First-principles data

MgMnTi2O6 (R3) was studied in HSE06 hybrid DFT, where its electronic permittivity equals 4.62, its refractive index equals 2.15, its birefringence equals 0.206, its reflectance below the gap equals 0.133 and its electronic polarisability equals 13.8 Å³ per formula unit. Within AM05, L12 Fe3Pt (Pm-3m) (remark: without LO-TO splitting) is found to have a highest zone-center phonon frequency of 292 cm-1. GaAlAsSb (P3m1) was studied in r2SCAN meta-GGA (remark: without LO-TO splitting), where its highest zone-center phonon frequency equals 324 cm-1. Pd12Cu6Ge (R-3) was studied in r2SCAN meta-GGA, where its states at the Fermi level equals 0.62 per eV per atom. The (11-22) surface plane of Y2FeRh3 (P63/mmc) was studied in r2SCAN meta-GGA, where its surface energy equals 1.71 J/m2. Within DFT-LDA, CaTa2O6 (P-31m) (remark: without LO-TO splitting) is found to have a highest zone-center phonon frequency of 761 cm-1. HfH2(101) on SrSe(100) was studied in r2SCAN+rVV10, where its shortest distance across equals 2.47 Å and its interface dipole equals 1.09 eV. Within r2SCAN meta-GGA, YScCuZn (F-43m) is found to have a shear modulus of 33.4 GPa, a Young's modulus of 87.5 GPa, a Poisson ratio of 0.31, a density of 5.52 g/cm³, a hydrostatic bulk modulus of 77.4 GPa and a universal anisotropy index of 0.20.